DFT results

When Y3RhAg2Ga3 [P-62m, hexagonal] is calculated with DFT-r2SCAN, the density of states within about 0.4 eV of the Fermi level is 0.704 states/eV per atom.
When Tl3NbSe4 [I-43m, cubic] is calculated with DFT-r2SCAN, the energy of formation is -0.7 eV/atom.
When Sc2Pd3Sn [P-3m1] is calculated with DFT-r2SCAN, the interband ε2 (3 eV) is 8.5 and the interband ε2 (5 eV) is 14.
We ran DFT-r2SCAN on AuAsO4 [C2/c, monoclinic] and found that its energy of formation is -0.8 eV/atom.